First-principles data

[PBEsol] Rb2SeO2F4 (I4/mmm): minimum optical phonon frequency ω_min at the Γ point (imaginary modes negative) = 46.35 cm^-1, orientationally averaged electronic relative permittivity εr,∞ = 2.247, polarization-averaged long-wavelength refractive index = 1.499, optical anisotropy Δn (ne − no) = 0.025
[r2SCAN with HSE06 band edges] CaIrO3-type MgGeO3, Va_Ge center, in the growth limit that most favours this defect (remark: further charges may be stable): defect formation energy at the valence band maximum (q = 0) = 6.39 eV, defect formation energy at the valence band maximum (q = -1) = 8.34 eV, defect formation energy at the valence band maximum (q = -2) = 10.37 eV, defect formation energy at the valence band maximum (q = -3) = 11.39 eV, defect formation energy at the valence band maximum (q = -4) = 13.87 eV